## LaAg₂Al₂ in I4/mmm
r2SCAN results
ρλ product along [001]: 9.760 10⁻¹⁶ Ω m²